Simulation summary

| Formula | Space group | Case | Method | Remark | Result |
|---|---|---|---|---|---|
| Ga₅AsSb₄ | No. 8 | cell parameters taken from In₅AsSb₄ | PET-MAD-S 1.6+D3(BJ) (machine-learned potential) | - | lowest q = 0 optical phonon frequency ν_opt (minus sign if imaginary) 60.13 cm⁻¹ |
| MgPt2Ni | Cmmm | +4.5% shear strain between [010] and [100] | MACE-MPA-0 (machine-learned potential) | - | lowest q = 0 optical phonon frequency ν_opt (minus sign if imaginary) 59.25 cm⁻¹ |
| UCo₂In | No. 225 | - | r2SCAN | doubtful | D(E) averaged from about 0.2 eV below to about 0.2 eV above EF 1.155 states/eV per atom; Fermi velocity averaged over the Fermi surface 1.777 10⁵ m/s; spin polarization P close to the Fermi level -23.33 %; highest spin moment of any atom 1.470 Bohr magnetons |
| LaCuGe | No. 187 | (0001) biaxial strain, ε = +1.5% | SCAN | - | D(E) averaged from about 0.2 eV below to about 0.2 eV above EF 0.548 states/eV per atom; Fermi velocity averaged over the Fermi surface 2.605 10⁵ m/s; strain energy 5.158 meV/atom; average in-plane normal stress (+ tensile, − compressive) 2.752 GPa |
| β-hafnium chloronitride | - | absolute temperature 600 K | r²SCAN+rVV10 | - | single-grain lattice thermal conductivity κl (a axis, 100 nm grain) 6.6 W m-1 K-1; b-axis lattice thermal conductivity of a single 100 nm grain 6.6 W m-1 K-1; c-axis κph within one 100 nm crystallite 0.38 W m-1 K-1 |
| NiPtAs₂ | No. 164 | - | HSEsol | - | mean atomic volume 15.2 A^3/atom |
| ZrPdSi | No. 157 | Al at the Si position (next to 6 Pd and 3 Zr), 1/9 substitution | r2SCAN | - | D(E) averaged from about 0.4 eV below to about 0.4 eV above EF 0.468 states/eV per atom |
| Zr3C2 | R-3m | - | r²SCAN+rVV10 | - | modulus of rigidity 70 GPa; E-modulus 181 GPa |